According to r²SCAN, SrHgCu$_{2}$As$_{2}$ [P-3m1] has a cell volume of 120.3 Å³, a number of formula units Z of 1 and a volume per atom of 20.05 Å³.
According to r²SCAN, Zr$_{3}$CN$_{2}$ [P-3m1] has a volume of the unit cell of 74.46 Å³ and a number of atoms in the cell of 6.
At the r²SCAN level, KCuS$_{2}$ [P4/mbm] shows a cell volume V of 183.5 Å³ and a number of formula units Z of 2.
At the r²SCAN level, MoRh$_{4}$Pt$_{7}$ [P-1] shows a volume of the conventional unit cell of 176.9 Å³, a number of atoms in the cell of 12 and a volume per atom of 14.74 Å³.
At the PET-MAD-S 1.6+D3(BJ) (machine-learned potential) level, TaNbSb$_{2}$ [Imm2] shows a conventional cell volume of 167.8 Å³ and a number of atoms in the cell of 8.
According to PET-MAD-S 1.6+D3(BJ) (machine-learned potential), fluorite CaF$_{2}$ has a cell volume V (Z = 4) of 160.3 Å³.
According to GGA-PBE, RhPb2 [I4/mcm] has a unit-cell volume (12 atoms) of 274.0 Å³ and a volume per atom of 22.83 Å³.
According to vdW-DF-cx, anatase (TiO$_{2}$) has a unit-cell volume (Z = 4) of 136.7 Å³.
According to r²SCAN, BaLu$_{2}$S$_{4}$ [Pnma] has a volume of the unit cell of 689.4 Å³ and a number of atoms in the cell of 28.
At the GGA-PBE level, MnIrSi [Pnma] shows a unit cell volume of 168.6 Å³ and a number of formula units Z of 4.
According to r²SCAN, YFe$_{2}$Co$_{2}$B [Cmm2] has a cell volume (24 atoms) of 308.2 Å³ and a volume per atom of 12.84 Å³.
At the r²SCAN+rVV10 level, InGeI$_{5}$ [P4/n] shows a unit cell volume of 566.0 Å³, a number of formula units Z of 2 and a volume per atom of 40.43 Å³.
According to r²SCAN, Nb$_{4}$VSn$_{2}$Ge [I4/mcm] has a unit cell volume of 570.9 Å³ and a number of formula units Z of 4.
According to GGA-PBEsol, Zn$_{3}$Cd$_{3}$SSe$_{5}$ [P3m1] has a unit-cell volume of 296.1 Å³, a number of atoms in the cell of 12 and a volume per atom of 24.68 Å³.
According to r²SCAN, Ti$_{4}$C$_{3}$O [Cmmm] has a unit cell volume (Z = 2) of 160.3 Å³.
According to HSE12s, Au$_{2}$Ag$_{3}$ [C2/m] has a conventional cell volume (Z = 2) of 177.1 Å³.
According to GGA-PBEsol, Li$_{4}$MnVAs$_{3}$O$_{12}$ [P1] has a unit cell volume (Z = 2) of 506.9 Å³.
At the r²SCAN+U+rVV10 level, Cu$_{18}$O$_{17}$(O$_{2}$) [P1] shows a volume of the conventional unit cell (Z = 1) of 380.7 Å³.
At the OFR2 level, Mn$_{2}$Ir$_{3}$Zn [P4/mmm] (remark: not the ground state; doubtful: it relaxed to a cell whose proportions differ from the given one's by over 8%) shows a volume of the unit cell of 80.34 Å³ and a number of atoms in the cell of 6.
According to DFT-LDA, Pd$_{3}$P [I-4] has a volume of the unit cell of 438.6 Å³ and a number of formula units Z of 8.
According to r²SCAN, Cs$_{4}$VSe$_{4}$ [P4$_{2}$/nmc] has a volume of the unit cell of 744.5 Å³ and a number of formula units Z of 2.
According to DFT-LDA, Li$_{2}$MgGeS$_{2}$Se$_{2}$ [C2] has a unit cell volume (16 atoms) of 339.4 Å³.
At the SOGGA11 level, Ba$_{4}$Mg$_{2}$CuAuSn$_{4}$ [Imm2] shows a unit-cell volume of 865.5 Å³ and a number of formula units Z of 2.
According to HISS, Sr$_{8}$RuIr$_{3}$ [Pm-3m] has a volume of the unit cell (Z = 1) of 380.2 Å³.